Calculated properties

PbSiTeO6 (P312), element: Te / PBEsol, harmonic / ω_upper/ω_lower for the first phonon band gap (PBEsol, 1 if none): 1.08 / ZPE (PBEsol): 75.0 meV atom⁻¹ / vibrational entropy at 298 K (PBEsol): 169.2 J/(mol K) / vibrational heat capacity at 298 K from PBEsol harmonic phonon calculations: 160.2 J/(mol K) / Te-projected mean phonon frequency from PBEsol: 251 cm⁻¹ / PBEsol rms displacement of Te along one axis at 298 K: 0.063 Å